Calculated properties

Within r²SCAN with HSE06 band edges, substitutional nitrogen on the oxygen site (NO) in sanbornite (BaSi2O5) (direct coordinates 0.34 0.25 0.04, Wyckoff symbol 4c) (remark: further charges may be stable) is found to have a free-to-bound emission linewidth at 300 K (electron capture in charge state 0) of 0.81 eV.

Within r²SCAN with HSE06 band edges, a titanium-site vacancy (VTi) in triclinic CaHfTi2O7 in P-1, triclinic (on the 2i (0.08, 0.48, 0.25) site) is found to have a free-to-bound emission linewidth at 300 K (electron capture in charge state 0) of 0.71 eV.

Within r²SCAN with HSE06 band edges, a calcium-site vacancy (VCa) in cubic ordered Sr0.25Ca0.75O in Pm-3m, cubic is found to have a free-to-bound emission linewidth at 300 K (electron capture in charge state -1) of 0.54 eV.

Within r²SCAN with HSE06 band edges, a sulfur antisite on the mercury site (SHg) in cubic ordered Mg0.75Hg0.25S in P-43m, cubic is found to have a free-to-bound emission linewidth at 300 K (electron capture in charge state +1) of 0.50 eV.

Sn vacancy in kesterite Cu2ZnSnSe4 in I-4 was studied in HSE06 hybrid DFT (remark: further charges may be stable), where its emission FWHM at 300 K for hole capture in charge state 0 equals 0.28 eV.

A zinc antisite on the sodium site (ZnNa) in monoclinic NaZnPO4 in P21/c, monoclinic was studied in r²SCAN with HSE06 band edges, where its emission FWHM at 300 K for hole capture in charge state 0 equals 0.75 eV.

Interstitial P in SrSi7P10 in P1 was studied in r²SCAN with HSE06 band edges (remark: further charges may be stable), where its free-to-bound emission linewidth at 300 K (electron capture in charge state +2) equals 0.35 eV.

Within r²SCAN+rVV10 with HSE06 band edges, substitutional tin on the indium site (SnIn) in rhombohedral InBr3 in R-3, rhombohedral is found to have an emission FWHM at 300 K for hole capture in charge state 0 of 0.46 eV.